DFT results

DFT (PBEsol) gives Ca₂PtNiO₆ [R3̄, rhombohedral] a formation energy of -1.61 eV per atom.

MACE-MPA-0 (machine-learned potential) gives Y3LuO6 [P3m1] a bulk modulus of 150 GPa.

r2SCAN meta-GGA gives MgPd₃Al₆ [P2₁/m, monoclinic] a wavelength (dip in reflectance) of 480 nm and a reflectance (dip in reflectance) of 54 %.

r2SCAN meta-GGA gives CuGaSeS [I212121] (at 300 K) a median free path (heat carriers) of 160 nm, a median speed (heat carriers) of 2.5 km/s and a median lifetime (heat carriers) of 58 ps.